DFT results

Ca2VO4Cl in Pbcm; DFT (r2SCAN) (remark: without LO-TO splitting); maximum zone-center phonon frequency (no LO-TO splitting) 916 cm-1
PbGe2Si2 in R3m; DFT (r2SCAN) (remark: without LO-TO splitting); maximum zone-center phonon frequency (no LO-TO splitting) 379 cm-1
Mg2BrI3 in Pm, +3% uniaxial strain along [010], other dimensions held; r²SCAN+D3(BJ) (remark: without LO-TO splitting); maximum zone-center phonon frequency (no LO-TO splitting) 266 cm-1